At the r2SCAN level, Ca3Fe4P4 in I-43m shows a Néel temperature of 1230 K, a magnetic ordering temperature in the mean-field approximation of 1630 K, a Curie–Weiss temperature of -777 K, a spin-wave bandwidth of 420 meV and a maximum magnon propagation speed of 110 km s⁻¹.
At the SevenNet-0 (machine-learned potential) level, Cu4 Mn5 Ni1 in P3m1, trigonal (remark: not the ground state) shows a bulk modulus B of 165 GPa.
At the r2SCAN level, As1 Sb2 Zr6 in Amm2, orthorhombic shows a calculated density of 7.35 g cm⁻³.
According to r2SCAN+rVV10, 86.9Al2O3–13.1SiO2 glass (mol%) (remark: a learned potential made the glass; this method failed its lab check; its conductivities tend to be low) has a κAF(600 K) of 1.93 W/m-K.
According to PBEsol, Ag1 Bi1 Cd1 Nd5 in Fmmm, orthorhombic has an elastic shear modulus of 21 GPa and a Young's modulus (Y) of 55 GPa.
According to r2SCAN, Co1 Fe10 Pd1 in C2/m, monoclinic (-1% uniaxial strain along [010]) has a DOS near EF (about ±0.4 eV) of 0.533 states/eV per atom, a spin polarization P close to the Fermi level of -51.72 %, a largest on-site spin moment of 3.016 Bohr magnetons, a ΔE vs. the undeformed cell of 0.483 meV/atom and a uniaxial normal stress (compression negative) of -1.447 GPa.
According to r2SCAN, In1 Pt1 in C2/m, monoclinic has a n(Pt 5d) per atom summed over filled states of 9.1, a DOS-weighted average of E − EF over occupied Pt 5d states of -3.40 eV, a n(In 5s) per atom summed over filled states of 1.1, a DOS-weighted average of E − EF over occupied In 5s states of -6.38 eV, a n(In 5p) per atom summed over filled states of 2.0 and a DOS-weighted average of E − EF over occupied In 5p states of -4.10 eV.
According to r2SCAN, Ba4Bi2O9 in P-1 has a distance to the convex hull of 0.0 meV/atom, an atomization energy per atom of 4.70 eV per atom, a calculated density of 7.02 g cm⁻³ and a ΔEf with SOC of -2.092 eV per atom.